Experiment gives CrOCl (Pmmn) a formation enthalpy of -139 kcal/mol, or -2.01 eV/atom. Within RPBE, chromium(III) oxychloride (No. 59) (compare: mixture) is found to have a volume in RPBE of 19.86 Å³ per atom, a formation energy in RPBE of -1.521 eV per atom and a largest moment on an atom in RPBE of 2.46 μB.